crystal; symmetry; system; method; remark; result; measured
rhombohedral CuSr₂O₂I; R3̄m; -; PET-OMAD-S (machine-learned potential); -; "G_VRH 17.36 GPa; polycrystalline Young's modulus (Hill) 46.21 GPa; elastic constant C11 77.20 GPa; elastic constant C12 35.59 GPa; elastic constant C13 27.92 GPa; elastic constant C33 73.98 GPa"; -
Al(111)/S-terminated 211 MAX-type Ti₂SC(0001); -; -; r2SCAN+rVV10; -; "work of separation W_sep 1.62 J m⁻²; min(W_sep, 2γ_metal) 1.62 J m⁻²; equilibrium wetting angle θeq 55 degrees; interlayer distance at the interface 2.16 angstrom"; -
tetragonal Al₄Ga₃InBa₂; P4̄m2; -; r2SCAN; -; "L* 81; CIE 1976 a* coordinate 0.00; CIELAB b* (+ yellow, − blue) -3; metric chroma C*ab 3"; -
rhombohedral Hf₇Sr₂O₁₆; R3̄; negative charge carriers (e⁻); HSE06+SOC; -; "highest power factor normalised by the relaxation time at 300 K 12 ×10¹⁰ W/(m K² s); highest power factor normalised by the relaxation time at 600 K 17 ×10¹⁰ W/(m K² s); highest power factor normalised by the relaxation time at 900 K 20 ×10¹⁰ W/(m K² s)"; -
hexagonal BiMg₅; P6̄2m; -; r2SCAN; doubtful; density of states within about 0.2 eV of the Fermi energy 0.479 states/eV per atom; -
tetragonal AlTi₈C₄; I4/m; -; r2SCAN; -; "interband part of Im ε(ω) at a photon energy of 0.5 eV 45; interband part of Im ε(ω) at a photon energy of 0.75 eV 36; interband part of Im ε(ω) at a photon energy of 1 eV 31; interband part of Im ε(ω) at a photon energy of 1.25 eV 20; interband part of Im ε(ω) at a photon energy of 1.5 eV 19; interband part of Im ε(ω) at a photon energy of 2 eV 16"; -
wurtsalt ZrZnN₂; -; negative charge carriers (e⁻); r2SCAN+SOC; -; "thermopower S with 1e+18 carriers/cm³ at 900 K -848 μV K⁻¹; thermopower S with 1e+19 carriers/cm³ at 900 K -650 μV K⁻¹; thermopower S with 1e+20 carriers/cm³ at 900 K -452 μV K⁻¹; thermopower S with 1e+21 carriers/cm³ at 900 K -253 μV K⁻¹"; -
monoclinic Cd₃NaRbS₄; Cm; -; r2SCAN+rVV10; -; "closest Cd–S contact distance 2.46 angstrom; closest Na–S contact distance 2.66 angstrom; closest Rb–S contact distance 3.35 angstrom"; -
monoclinic Ga₄CdSb₄S; Cm; -; PET-OMAD-S (machine-learned potential); -; V/N 27.8 Å^3/atom; -
rhombohedral BiSbTe₃; R3m; -; r2SCAN+SOC; The undoped crystal's own electrons and holes change the coefficient by 10 μV/K or more up to 10¹⁹ per cm³ at 300 K, up to 10²⁰ at 600 K and up to 10²⁰ at 900 K, and the second set's often at heavier doping and lower temperature too. Those values hang on the gap, and on giving electrons and holes the same relaxation time. r2SCAN usually makes a gap too narrow. HSE06 gives these bands a gap of 0.06 eV; "undoped electrical conductivity over relaxation time at 300 K 0.93 ×10¹⁸ per Ω m s; undoped electrical conductivity over relaxation time at 600 K 4.0 ×10¹⁸ per Ω m s; undoped electrical conductivity over relaxation time at 900 K 8.3 ×10¹⁸ per Ω m s"; -
tetragonal MoVEu₂O₈; I4̄; -; HSE06; -; calculated electronic band gap 0.00 eV; -
MnNi14Sb; P4/mmm; -; r2SCAN; -; "antimony 5p occupation number per atom 3.7; occupied Sb 5p band center relative to the Fermi level -5.63 eV"; -
R-niobium pentoxide; -; -; HSE06; -; calculated electronic band gap 3.73 eV; Nb2O5 (orthorhombic, Pbam): band gap 3.5 eV
Cs3K2AgBi2; R-3m; -; r2SCAN+rVV10 shifted to the HSE06 gap; -; "zero-frequency electronic refractive index 2.74; ion-clamped dielectric constant 7.53; real refractive index (589 nm) 3.88; long-wavelength birefringence 0.399; 589 nm birefringence 1.071; direct-transition absorption onset at α = 1 × 10⁴ cm⁻¹ 1.51 eV"; -
Li4CrF7; F-43m; -; r2SCAN+U; -; "300 K effective density of valence-band states NV 3e+21 cm⁻³; E(VB) − E(VB−1) in the spin channel of the valence-band maximum 0.00 eV; absolute energy difference between the majority- and minority-spin VBMs 2.03 eV"; -
V3Cr2Fe; P4/mmm; -; r2SCAN; -; "Js 0.17 T; spin polarization at the Fermi level -47 %"; -
CaInGe; C2/m; -; r2SCAN; -; average interband dielectric loss factor ε″ over the 800–2500 nm band 20; -
monoclinic La₆O₁₀; P2₁/c; -; r2SCAN; -; V/N 16.0 Å^3/atom; -
monoclinic SnGe₂F₈; C2/m; -; r2SCAN+rVV10; -; "valence-band density-of-states effective mass 6.8 m_0; 300 K effective density of valence-band states NV 4.4e+20 cm⁻³; energy offset between the first and second valence bands 0.17 eV"; -
ScSi2; Cmcm; -; HSE06; -; lowest zone-center optical phonon frequency (negative if imaginary) 159.5 cm⁻¹; -
monoclinic Ga₃Pd₂Sr₄; C2/m; -; r2SCAN; -; "bare intraband plasma frequency ħω_p 2.99 eV; minimum principal-axis bare plasma energy ħω_p,min 2.36 eV; energy of the lowest-lying plasmon 10.52 eV; plasmonic FOM (−Re ε/Im ε) at 633 nm 0.72; solar absorptance αs (opaque) 38 %; T_lum (film thickness 10 nm) 43 %"; -
amorphous Ta₀.₇Zr₀.₃O₂.₃₅ on a Si substrate; -; -; dielectric-dependent PBE0; "a learned potential made the glass; this method failed its lab check"; calculated insulator band gap 5.544 eV; -
orthorhombic AgC₃O₄N; Pbca; -; r2SCAN; -; "⟨q_Bader⟩(Ag) 0.82 e; ⟨q_Bader⟩(C) 0.77 e; ⟨q_Bader⟩(O) -0.84 e; ⟨q_Bader⟩(N) 0.25 e"; -
monoclinic RbCsH₂Te₂; Pm; -; DD-PBE0; -; calculated smallest direct gap 4.431 eV; -